{"formula": "Ag1 Ba4 Zn3", "sg": "Pmm2, no. 25", "xc": "DFT (r2SCAN)", "interband ε2 (3 eV)": 5.7, "interband ε2 (5 eV)": 2.8}
{"formula": "non-crystalline SbTeSe (atomic ratio Sb:Te:Se = 15:10:75)", "xc": "r²SCAN+rVV10", "remark": "a learned potential made the glass; this method failed its lab check; its conductivities tend to be low", "Allen-Feldman thermal conductivity (600 K) [W/(m K)]": 0.145}
{"formula": "Fe1 Ge2 O16 Ta1 Ti4", "sg": "C2/m, no. 12", "xc": "PBEsol+U, on the structure from r²SCAN+U", "electronic permittivity": 6.67}
{"formula": "V13 W3", "sg": "Amm2, no. 38", "xc": "DFT (r2SCAN)", "states at Fermi level with spin-orbit coupling [per eV per atom]": 1.41, "cohesive energy with spin-orbit coupling [eV/atom]": 5.21}
{"formula": "LaZr3N4", "sg": "P63/mmc", "xc": "DFT (r2SCAN)", "states at the Fermi level [per eV per atom]": 0.31}
{"formula": "Al1 B2 In1 O6", "sg": "R-3, no. 148", "xc": "DFT (r2SCAN)", "elastic constant (C15) [GPa]": -14.9}
{"formula": "gadolinium orthotantalate (GdTaO4)", "sg": "P2/c, no. 13", "case": "O 1s photoelectron line, reference: IrO2, in space group 136", "xc": "DFT (r2SCAN)", "binding energy from the valence band top [eV]": 527.83, "binding energy shift [eV]": -2.17, "initial state part of the shift [eV]": -3.66, "screening part of the shift [eV]": 1.49}
{"formula": "Ir1 O8 Ru3", "sg": "Immm, no. 71", "xc": "DFT (r2SCAN)", "highest mode slope [cm-1/GPa]": 5.0, "highest mode Gruneisen parameter": 1.82, "least Gruneisen parameter of modes from 50 cm-1": -2.55, "bulk modulus [GPa]": 259}